{"formula": "Ag2InGaTe2Se2", "sg": "C2", "xc": "r2SCAN+rVV10", "bulk modulus [GPa]": 50}
{"formula": "Sr3Ta4O12F2", "sg": "R-3m, no. 166", "xc": "r2SCAN meta-GGA", "bulk modulus [GPa]": 145}
{"formula": "BaRa2In3Si3H3", "sg": "R3, no. 146", "xc": "r2SCAN meta-GGA", "bulk modulus [GPa]": 44}
{"formula": "ordered MoGe0.2Si0.8", "sg": "P4/mmm, no. 123", "xc": "DFT (PBEsol)", "bulk modulus [GPa]": 220}
{"formula": "Ti2ZnGe", "sg": "I4/mmm, no. 139", "xc": "HSE06 hybrid DFT", "bulk modulus [GPa]": 131}
{"formula": "Sc4PtAu2Zn", "sg": "R-3m, no. 166", "xc": "r2SCAN meta-GGA", "bulk modulus [GPa]": 112}
{"formula": "Zr2AgZn", "sg": "P4/mmm, no. 123", "xc": "DFT (PBEsol)", "bulk modulus [GPa]": 113}
{"formula": "Y2Mg", "sg": "Cmcm", "xc": "r2SCAN meta-GGA", "bulk modulus [GPa]": 42}
{"formula": "Gd4O3(O2)3", "sg": "Cm, no. 8", "xc": "r2SCAN+rVV10", "bulk modulus [GPa]": 118}
{"formula": "Zr2SiAsS2", "sg": "P-4m2, no. 115", "xc": "r2SCAN meta-GGA", "bulk modulus [GPa]": 126}
{"formula": "NdHf3S6", "sg": "C2/m, no. 12", "xc": "r2SCAN+rVV10", "bulk modulus [GPa]": 73}
{"formula": "HfZrTiPd4P4", "sg": "Pm, no. 6", "xc": "r2SCAN meta-GGA", "bulk modulus [GPa]": 153}
{"formula": "Mg2AgZn6", "sg": "C2/m", "xc": "r2SCAN meta-GGA", "bulk modulus [GPa]": 75}
{"formula": "ScVFe", "sg": "Imma", "xc": "r2SCAN meta-GGA", "bulk modulus [GPa]": 100}
{"formula": "Gd3CoNi", "sg": "C2/m", "xc": "r2SCAN meta-GGA", "bulk modulus [GPa]": 50}
{"formula": "YHfGa6", "sg": "P4/mmm, no. 123", "xc": "r2SCAN meta-GGA", "bulk modulus [GPa]": 88}
{"formula": "CaMg9Zn2", "sg": "I41/amd", "xc": "r2SCAN meta-GGA", "bulk modulus [GPa]": 40}
{"formula": "Pd8Ge", "sg": "I4/mmm, no. 139", "xc": "r2SCAN meta-GGA", "bulk modulus [GPa]": 183}
{"formula": "Hf4Co7Si6", "sg": "Im-3m", "xc": "r2SCAN meta-GGA", "bulk modulus [GPa]": 200}
{"formula": "PoAlGaO4", "sg": "I-4m2, no. 119", "xc": "DFT (PBEsol)", "bulk modulus [GPa]": 93}
{"formula": "CH6N8O5", "sg": "P2_1/m, no. 11", "xc": "r2SCAN+rVV10", "bulk modulus [GPa]": 22}
{"formula": "MoAgNi2", "sg": "I-4m2", "xc": "MACE-MPA-0 (machine-learned potential)", "bulk modulus [GPa]": 180}
{"formula": "C17H38N4O3", "sg": "P1", "xc": "r2SCAN+rVV10", "bulk modulus [GPa]": 9}
{"formula": "TaNiSi", "sg": "C2/m, no. 12", "xc": "DFT (PBEsol)", "bulk modulus [GPa]": 234}
{"formula": "CaZnSn", "sg": "P4/nmm, no. 129", "xc": "DFT (PBEsol)", "bulk modulus [GPa]": 49}
{"formula": "V2InC", "sg": "P6_3/mmc, no. 194", "xc": "r2SCAN meta-GGA", "bulk modulus [GPa]": 166}
{"formula": "Nb2Fe", "sg": "I4/mmm", "xc": "r2SCAN meta-GGA", "bulk modulus [GPa]": 171}
{"formula": "La11Ni4In9", "sg": "Cmmm, no. 65", "xc": "r2SCAN meta-GGA", "bulk modulus [GPa]": 54}
{"formula": "BaAg(SeO3)2", "sg": "C2/c", "xc": "r2SCAN meta-GGA", "bulk modulus [GPa]": 38}
{"formula": "Hf5ZrC6", "sg": "C2/m", "xc": "r2SCAN meta-GGA", "bulk modulus [GPa]": 243}
{"formula": "ThRuH6", "sg": "R-3m, no. 166", "xc": "r2SCAN meta-GGA", "bulk modulus [GPa]": 105}
{"formula": "Ir3Si", "sg": "I4/mcm, no. 140", "xc": "r2SCAN meta-GGA", "bulk modulus [GPa]": 321}